With DFT-HSE06, we obtain for C6H10Cl4CuN8 (No. 14) a calculated band gap of 3.17 eV.
With r2SCAN+rVV10, we obtain for ordered RbZnSb0.5As0.5 (No. 187) a nearest neighbours (Zn–As) of 2.53 Å, a nearest neighbours (Zn–Sb) of 2.53 Å and a nearest neighbours (Rb–As) of 3.67 Å.
Calculations on SrMg2CrN4 (No. 31) with DFT-r2SCAN yield a highest phonon frequency of 912 cm-1, a highest longitudinal phonon frequency at gamma of 912 cm-1, a mean phonon frequency of 400 cm-1, a Debye temperature of the mean phonon frequency of 767 K, a widest phonon gap of 110 cm-1 and a zero point energy of 74.4 meV/atom.
With DFT-r2SCAN, we obtain for interstitial N in SrAl3 (P63/mmc) a change of the cell's net moment with one N atom added of 0.00 μB.
With DFT-HSE06, we obtain for Cu2HgSnTe2Se2 (No. 5) a calculated band gap of 0.36 eV.
With PBEsol+DMFT, we obtain for NbZr3Se6Te2 (P3m1) a largest lasting moment of a d shell in the paramagnet of 0.380 μB, a largest instantaneous moment of a d shell of 1.728 μB and a mass enhancement of the quasiparticles of 1.188.
Calculations on SrCu2ZnGa (No. 44) with DFT-r2SCAN (remark: metallic, and in good metals electrons carry most of the heat) yield a bulk over shear modulus of 3.01, a longitudinal sound speed of 3.95 km/s, a transverse sound speed of 1.90 km/s, a mean sound speed of 2.13 km/s, a Debye temperature of 239 K and a minimum lattice thermal conductivity of 0.61 W/(m K).
Calculations on RbKNaP (No. 186) with DFT-r2SCAN yield a lowest optical phonon at the zone centre (negative if imaginary) of 51.82 cm⁻¹.
Calculations on the (10-10) surface of hexagonal Na3P (P63/mmc) (ending in half a plane of Na over Na2P) with DFT-r2SCAN yield a tensile surface stress averaged over directions of 0.7 N/m.
With r2SCAN+rVV10, we obtain for HgPu(SO4)2 (No. 12) a states at the Fermi level per eV per atom of its element (Hg 5d) of 0.002, a states at the Fermi level per eV per atom of its element (Pu 6d) of 0.040, a states at the Fermi level per eV per atom of its element (Pu 5f) of 1.06, a states at the Fermi level per eV per atom of its element (S 3p) of 0.002 and a states at the Fermi level per eV per atom of its element (O 2p) of 0.017.
Calculations on MgCu2Al (No. 194) with DFT-r2SCAN yield a plasma frequency of 7.19 eV, a rms Fermi velocity of 10.9 ×10⁵ m/s, a resistivity times mean free path of 10.6 ×10⁻¹⁶ Ω m², a lowest plasma frequency of 5.91 eV, a highest plasma frequency of 7.75 eV and a resistivity times mean free path along best axis of 9.25 ×10⁻¹⁶ Ω m².
With N12, we obtain for BaVO2H (No. 123) (remark: doubtful: it includes the strain energy of another functional's geometry) an energy of formation of -1.85 eV/atom.
Calculations on CaAl2As2O7 (No. 155) with r2SCAN shifted to the HSE06 gap yield a refractive index at 589 nm (across c) of 1.81 and a refractive index at 589 nm (along c) of 1.71.
With r2SCAN shifted to the HSE06 gap, we obtain for NdSb5O12 (R-3m) (remark: 4f levels left out) an onset of direct absorption at 1 per μm of 4.93 eV, a calculated onset above band gap of 0.25 eV, an onset of direct absorption at 10 per μm of 4.93 eV, a direct absorption at 589 nm of 0.00 per μm and an efficiency of an ideal solar cell 0.5 μm thick by direct absorption of 0.0 %.
With DFT-r2SCAN, we obtain for Zn5In2S8 (No. 119) a lattice thermal conductivity along a at 300 K by the Boltzmann equation in r2SCAN of 9.65 W/(m K), a lattice thermal conductivity along b at 300 K by the Boltzmann equation in r2SCAN of 9.65 W/(m K), a lattice thermal conductivity along c at 300 K by the Boltzmann equation in r2SCAN of 10.39 W/(m K), a free path beyond which half of the heat is carried at 300 K by the Boltzmann equation in r2SCAN of 153.1 nm, a mean lattice thermal conductivity with one isotope of each element at 300 K by the Boltzmann equation in r2SCAN of 10.09 W/(m K) and a share of the heat-carrying phonons' scattering that is by four-phonon collisions at 300 K by the Boltzmann equation in r2SCAN of 10.5 %.
With DFT-r2SCAN, we obtain for Sn2Nb2O7 (010) (No. 12) (terminated by Sn over 2 O) an outer atoms move out from slab middle (Sn) of -0.01 Å.